Simulation summary

With r2SCAN, we obtain for SrPd12P6 (R-3m) a main component V_zz of the EFG tensor at Sr of -1.40 ×10²¹ V/m², an asymmetry parameter η of the Sr EFG tensor of 0.00, an absolute value of the nuclear quadrupole coupling constant of strontium of 10.3 MHz, a highest Sr NQR frequency of 1.72 MHz, a main component V_zz of the EFG tensor at P of -1.50 ×10²¹ V/m² and an asymmetry parameter η of the P EFG tensor of 0.62. Calculations on Th2N2Se (P-3m1) with r2SCAN yield a main component V_zz of the EFG tensor at Th of 7.87 ×10²¹ V/m², an asymmetry parameter η of the Th EFG tensor of 0.00, an absolute value of the nuclear quadrupole coupling constant of thorium of 592 MHz, a highest Th NQR frequency of 178 MHz, a main component V_zz of the EFG tensor at N of -0.74 ×10²¹ V/m² and an asymmetry parameter η of the N EFG tensor of 0.00. Calculations on Ti3Ir4Zn (Pmma) with r2SCAN yield a main component V_zz of the EFG tensor at Zn of -1.20 ×10²¹ V/m², an asymmetry parameter η of the Zn EFG tensor of 0.23, an absolute value of the nuclear quadrupole coupling constant of zinc of 3.55 MHz and a highest Zn NQR frequency of 1.05 MHz. With r2SCAN, we obtain for Y3Au4 (R-3) a main component V_zz of the EFG tensor at Y of -1.57 ×10²¹ V/m² and an asymmetry parameter η of the Y EFG tensor of 0.94. Calculations on Rb4CaPu3O8 (R-3m) with r²SCAN+U yield a main component V_zz of the EFG tensor at Ca of 3.31 ×10²¹ V/m², an asymmetry parameter η of the Ca EFG tensor of 0.03, an absolute value of the nuclear quadrupole coupling constant of calcium of 3.26 MHz and a highest Ca NQR frequency of 0.699 MHz. With r2SCAN, we obtain for FeCu2Al3 (Cmmm) a main component V_zz of the EFG tensor at Fe of 1.75 ×10²¹ V/m² and an asymmetry parameter η of the Fe EFG tensor of 0.18. Calculations on Sc6C3Se2 (C2/m) with r2SCAN yield a main component V_zz of the EFG tensor at Se of 1.47 ×10²¹ V/m² and an asymmetry parameter η of the Se EFG tensor of 0.03. Calculations on Sr2Sc2Ge2O (I4/mmm) with r2SCAN yield a main component V_zz of the EFG tensor at O of -0.43 ×10²¹ V/m², an asymmetry parameter η of the O EFG tensor of 0.00, an absolute value of the nuclear quadrupole coupling constant of oxygen of 0.267 MHz and a highest O NQR frequency of 0.080 MHz. With r²SCAN+U, we obtain for Ni3Nb(PO4)4 (Pm) a main component V_zz of the EFG tensor at Nb of 13.3 ×10²¹ V/m², an asymmetry parameter η of the Nb EFG tensor of 0.61, an absolute value of the nuclear quadrupole coupling constant of niobium of 103 MHz and a highest Nb NQR frequency of 16.6 MHz. Calculations on YTiP (Pnma) with r2SCAN yield a main component V_zz of the EFG tensor at P of 1.30 ×10²¹ V/m² and an asymmetry parameter η of the P EFG tensor of 0.89. With r²SCAN+rVV10, we obtain for Ba9Bi3N2 (P-3m1) a main component V_zz of the EFG tensor at N of 0.32 ×10²¹ V/m², an asymmetry parameter η of the N EFG tensor of 0.00, an absolute value of the nuclear quadrupole coupling constant of nitrogen of 0.158 MHz and a highest N NQR frequency of 0.119 MHz. Calculations on Tl3Ce2MnS6 (C2/m) with r²SCAN+rVV10 yield a main component V_zz of the EFG tensor at Mn of 0.77 ×10²¹ V/m², an asymmetry parameter η of the Mn EFG tensor of 0.50, an absolute value of the nuclear quadrupole coupling constant of manganese of 6.18 MHz and a highest Mn NQR frequency of 1.78 MHz. With r2SCAN, we obtain for Pd4Pt4Al (I4/mmm) a main component V_zz of the EFG tensor at Pd of 1.74 ×10²¹ V/m², an absolute value of the nuclear quadrupole coupling constant of palladium of 27.8 MHz, a highest Pd NQR frequency of 7.37 MHz, a main component V_zz of the EFG tensor at Al of 0.35 ×10²¹ V/m² and an asymmetry parameter η of the Al EFG tensor of 0.00. Calculations on FePO4-II with r²SCAN+U yield a main component V_zz of the EFG tensor at Fe of -9.95 ×10²¹ V/m², an asymmetry parameter η of the Fe EFG tensor of 0.15, a main component V_zz of the EFG tensor at P of -1.21 ×10²¹ V/m² and an asymmetry parameter η of the P EFG tensor of 0.82. Calculations on Zr4CoBi2 (I4/mcm) with r2SCAN yield a main component V_zz of the EFG tensor at Zr of 5.29 ×10²¹ V/m², an asymmetry parameter η of the Zr EFG tensor of 0.10, an absolute value of the nuclear quadrupole coupling constant of zirconium of 22.5 MHz, a highest Zr NQR frequency of 6.73 MHz, a main component V_zz of the EFG tensor at Co of 4.24 ×10²¹ V/m² and an asymmetry parameter η of the Co EFG tensor of 0.00. With r²SCAN+rVV10, we obtain for InGa2Te4 (P-42m) a main component V_zz of the EFG tensor at In of 2.33 ×10²¹ V/m², an asymmetry parameter η of the In EFG tensor of 0.00, an absolute value of the nuclear quadrupole coupling constant of indium of 43.5 MHz, a highest In NQR frequency of 7.26 MHz, a main component V_zz of the EFG tensor at Ga of -0.78 ×10²¹ V/m² and an asymmetry parameter η of the Ga EFG tensor of 0.37. Calculations on SrRhBi (Pnma) with r²SCAN+rVV10 yield a main component V_zz of the EFG tensor at Bi of 22.1 ×10²¹ V/m², an asymmetry parameter η of the Bi EFG tensor of 0.17, an absolute value of the nuclear quadrupole coupling constant of bismuth of 226 MHz and a highest Bi NQR frequency of 37.5 MHz. With r²SCAN+U+rVV10, we obtain for Fe2ScCl8 (Cm) a main component V_zz of the EFG tensor at Sc of 1.17 ×10²¹ V/m², an asymmetry parameter η of the Sc EFG tensor of 0.30, an absolute value of the nuclear quadrupole coupling constant of scandium of 6.24 MHz and a highest Sc NQR frequency of 1.33 MHz. With r2SCAN, we obtain for Y8C3Se4S (R-3m) a main component V_zz of the EFG tensor at C of -0.18 ×10²¹ V/m², an asymmetry parameter η of the C EFG tensor of 0.35, a main component V_zz of the EFG tensor at S of -0.15 ×10²¹ V/m², an asymmetry parameter η of the S EFG tensor of 0.00, an absolute value of the nuclear quadrupole coupling constant of sulfur of 0.258 MHz and a highest S NQR frequency of 0.129 MHz. With r²SCAN+rVV10, we obtain for TlGdSeS (R3m) a main component V_zz of the EFG tensor at Tl of -6.48 ×10²¹ V/m², an asymmetry parameter η of the Tl EFG tensor of 0.01, a main component V_zz of the EFG tensor at Gd of 3.69 ×10²¹ V/m², an asymmetry parameter η of the Gd EFG tensor of 0.04, an absolute value of the nuclear quadrupole coupling constant of gadolinium of 113 MHz and a highest Gd NQR frequency of 56.7 MHz. Calculations on C17H18N2O (P-1) with r²SCAN+rVV10 yield a main component V_zz of the EFG tensor at O of -16.1 ×10²¹ V/m², an asymmetry parameter η of the O EFG tensor of 0.12, an absolute value of the nuclear quadrupole coupling constant of oxygen of 9.94 MHz and a highest O NQR frequency of 2.97 MHz. Calculations on double perovskite Ba2InNbO6 with r2SCAN yield a main component V_zz of the EFG tensor at Ba of 0.00 ×10²¹ V/m², a main component V_zz of the EFG tensor at In of 0.00 ×10²¹ V/m², a main component V_zz of the EFG tensor at Nb of 0.00 ×10²¹ V/m², a main component V_zz of the EFG tensor at O of 3.42 ×10²¹ V/m², an asymmetry parameter η of the O EFG tensor of 0.00 and an absolute value of the nuclear quadrupole coupling constant of oxygen of 2.12 MHz. Calculations on La3Mg3PtIn2 (P-62m) with r2SCAN yield a main component V_zz of the EFG tensor at La of 8.49 ×10²¹ V/m², an asymmetry parameter η of the La EFG tensor of 0.01, an absolute value of the nuclear quadrupole coupling constant of lanthanum of 42.3 MHz, a highest La NQR frequency of 9.06 MHz, a main component V_zz of the EFG tensor at Mg of 0.13 ×10²¹ V/m² and an asymmetry parameter η of the Mg EFG tensor of 0.92. Calculations on RbLiMn2I8 (P-3) with r²SCAN+U+rVV10 yield a main component V_zz of the EFG tensor at Rb of -0.07 ×10²¹ V/m², an asymmetry parameter η of the Rb EFG tensor of 0.00, an absolute value of the nuclear quadrupole coupling constant of rubidium of 0.233 MHz, a highest Rb NQR frequency of 0.116 MHz, a main component V_zz of the EFG tensor at Li of 0.00 ×10²¹ V/m² and a main component V_zz of the EFG tensor at Mn of 0.08 ×10²¹ V/m².